Task: estimate the r²SCAN result for Co2LiO4 spinel.
Answer: cell volume (56 atoms) 497.8 Å³

Q: What does SevenNet-0 (machine-learned potential) give for FeCo2Pd3 (Cm) (remark: doubtful: it relaxed to a cell whose proportions differ from the given one's by over 8%)?
A: The cell volume (12 atoms) is 165.3 Å³ and the volume per atom is 13.78 Å³.